Computed values

[rev-vdW-DF2] CaCuO2 [#63]: unit cell volume = 201.0 Å³, number of atoms in the cell = 16
[SevenNet-0+D3(BJ) (machine-learned potential)] C18H12ClN3O3 [P-1]: unit cell volume = 727.1 Å³, number of formula units Z = 2
[r²SCAN] TaIrSn [F-43m]: conventional cell volume (12 atoms) = 238.1 Å³
[r²SCAN] AlCY [#63]: unit cell volume = 196.6 Å³, number of atoms in the cell = 12
[GFN1-xTB (tight binding)] zinc-blende SiSn: unit cell volume = 219.7 Å³, number of formula units Z = 4
[PET-OMat-S (machine-learned potential)] AlNiTiW [#216]: unit cell volume = 231.4 Å³, number of atoms in the cell = 16
[r²SCAN] InPd8Sn2 [#12]: cell volume = 360.7 Å³, number of formula units Z = 2
[PBEsol] Bi3Ca2Cd2K4Sb [#42]: conventional cell volume (Z = 4) = 1674 Å³
[r2SCAN+rVV10] EuPRbSe4 [#11]: unit cell volume = 413.0 Å³, number of atoms in the cell = 14
[r²SCAN] ZrGe [Fm-3m]: volume of the unit cell (Z = 4) = 163.8 Å³, volume per atom = 20.47 Å³
[LDA] CaRh2Si2 [#139]: conventional cell volume (10 atoms) = 159.3 Å³
[MACE-MPA-0 (machine-learned potential)] Mg4Zn3 [#176]: cell volume V (Z = 2) = 261.4 Å³
[PBE] AsAu3IRb [#156]: unit-cell volume = 214.1 Å³, number of formula units Z = 1
[PBE] Ge2SnN4 [R3m]: volume of the conventional unit cell (hexagonal axes) = 479.5 Å³, number of atoms in the cell = 42
[r²SCAN] TaRuCoZn [F-43m]: conventional cell volume (Z = 4) = 217.1 Å³
[r²SCAN] BiO8V2Y [#119]: unit-cell volume (Z = 2) = 331.4 Å³
[MACE-MPA-0 (machine-learned potential)] C2La [#225]: unit cell volume = 210.4 Å³, number of formula units Z = 4
[r²SCAN] Ni3Pt4Sb [#139]: unit cell volume (16 atoms) = 227.7 Å³
[r²SCAN] As2GaInMg4N8 [#6]: cell volume = 196.4 Å³, number of atoms in the cell = 16, volume per atom = 12.27 Å³
[vdW-DF2] Cu2In2S2SeTe [#1]: unit-cell volume (16 atoms) = 438.4 Å³, volume per atom = 27.40 Å³
[r²SCAN] BiHf2LiO6 [#123]: volume of the unit cell = 135.4 Å³, number of atoms in the cell = 10
[r²SCAN] CsAgSe [P63/mmc]: unit-cell volume = 195.5 Å³, number of atoms in the cell = 6, volume per atom = 32.58 Å³
[r²SCAN] Ca2SrTe3 [#164]: conventional cell volume (Z = 1) = 205.7 Å³
[HSE06] AuF3Lu2O2 [#166]: unit cell volume (hexagonal axes, 24 atoms) = 356.6 Å³, volume per atom = 14.86 Å³